DFT results

With r²SCAN, we obtain for TeO₃ (tellurium(VI) oxide) (P6₃22) (T = 300 K) a median MFP of heat-carrying phonons of 120 nm, a median vg (heat carriers) of 3.8 km/s and a median phonon lifetime (heat-carrying modes) of 26 ps.

Calculations on BiGa₂S₄ (P4/nnc) (T = 600 K) with r²SCAN yield a median MFP of heat-carrying phonons of 27 nm, a median vg (heat carriers) of 2.0 km/s and a median phonon lifetime (heat-carrying modes) of 14 ps.

Calculations on Co2GeO4 (R-3m) (at 300 K) with r2SCAN+U yield a median MFP of heat-carrying phonons of 100 nm, a median vg (heat carriers) of 3.6 km/s and a median phonon lifetime (heat-carrying modes) of 24 ps.

Calculations on EuSnTeO₆ (P312) (T = 300 K) with r²SCAN yield a median MFP of heat-carrying phonons of 31 nm, a median vg (heat carriers) of 2.6 km/s and a median phonon lifetime (heat-carrying modes) of 13 ps.

With r2SCAN+U, we obtain for ZrWO₄ (I4₁/amd) (T = 600 K) a median MFP of heat-carrying phonons of 9.7 nm, a median vg (heat carriers) of 4.1 km/s and a median phonon lifetime (heat-carrying modes) of 3.0 ps.

With r²SCAN, we obtain for Sc2SiS (R-3m) (at 300 K) a median MFP of heat-carrying phonons of 25 nm, a median vg (heat carriers) of 3.2 km/s and a median phonon lifetime (heat-carrying modes) of 7.0 ps.

Calculations on MgPdTeO₆ (P3̄1c) (T = 300 K) with r²SCAN yield a median MFP of heat-carrying phonons of 56 nm, a median vg (heat carriers) of 3.3 km/s and a median phonon lifetime (heat-carrying modes) of 14 ps.

With r²SCAN, we obtain for BaGeB₂S₆ (P1) (T = 600 K) a median MFP of heat-carrying phonons of 26 nm, a median vg (heat carriers) of 2.6 km/s and a median phonon lifetime (heat-carrying modes) of 8.8 ps.

Calculations on SbBO3 (P21/c) (at 600 K) with r2SCAN+rVV10 yield a median MFP of heat-carrying phonons of 3.3 nm, a median vg (heat carriers) of 2.3 km/s and a median phonon lifetime (heat-carrying modes) of 1.7 ps.

Calculations on LaCo₃O₆ (C2/m) (T = 300 K) with r2SCAN+U yield a median MFP of heat-carrying phonons of 34 nm, a median vg (heat carriers) of 4.1 km/s and a median phonon lifetime (heat-carrying modes) of 7.7 ps.

Calculations on Cs₄CuAgAs₂ (C2/m) (T = 300 K) with r2SCAN+rVV10 yield a median MFP of heat-carrying phonons of 7.7 nm, a median vg (heat carriers) of 1.5 km/s and a median phonon lifetime (heat-carrying modes) of 4.8 ps.

Calculations on Ba₂MnHfO₆ (Fm3̄m) (T = 600 K) with r2SCAN+U yield a median MFP of heat-carrying phonons of 30 nm, a median vg (heat carriers) of 3.1 km/s and a median phonon lifetime (heat-carrying modes) of 7.2 ps.

Calculations on BaCo(PO₄)₂ (R3̄) (T = 600 K) with r2SCAN+U yield a median MFP of heat-carrying phonons of 6.0 nm, a median vg (heat carriers) of 2.8 km/s and a median phonon lifetime (heat-carrying modes) of 2.5 ps.

Calculations on ordered AuGaSe₁.₅S₀.₅ (C2) (T = 600 K) with r²SCAN yield a median MFP of heat-carrying phonons of 14 nm, a median vg (heat carriers) of 1.5 km/s and a median phonon lifetime (heat-carrying modes) of 8.2 ps.

With r2SCAN+rVV10, we obtain for hexagonal gallium monotelluride (P6₃/mmc) (T = 600 K) a median MFP of heat-carrying phonons of 57 nm, a median vg (heat carriers) of 1.8 km/s and a median phonon lifetime (heat-carrying modes) of 24 ps.

With r²SCAN, we obtain for InAsO₄ (indium orthoarsenate) (I4₁/amd) (T = 600 K) a median MFP of heat-carrying phonons of 8.1 nm, a median vg (heat carriers) of 3.0 km/s and a median phonon lifetime (heat-carrying modes) of 2.2 ps.